Computed values

Br₂Cl₂In₂Sn (C2/m, monoclinic) | LDA | volume of the conventional unit cell (14 atoms): 405.6 Å³
In4Sb (P-3m1) | MACE-MPA-0 (machine-learned potential) | volume of the conventional unit cell: 138.0 Å³ | number of formula units Z: 1
F₇InPd₂ (C222₁, orthorhombic) | r2SCAN | cell volume V: 563.2 Å³ | number of atoms in the cell: 40 | volume per atom: 14.08 Å³
Mn2GaAlSn2 (P4mm) | r2SCAN | volume of the unit cell: 111.5 Å³ | number of atoms in the cell: 6 | volume per atom: 18.58 Å³
CsF₆KTi (P312, trigonal) | r2SCAN | conventional cell volume: 195.6 Å³ | number of atoms in the cell: 9 | volume per atom: 21.73 Å³
Cd₅HgSTe₅ (Pmm2, orthorhombic) | HSE06 | conventional cell volume (12 atoms): 402.2 Å³
NaGaS2 (I4/mcm) | HISS | volume of the unit cell: 347.4 Å³ | number of atoms in the cell: 16
In₅S₇ (C2/m, monoclinic) | r2SCAN | cell volume V (24 atoms): 548.6 Å³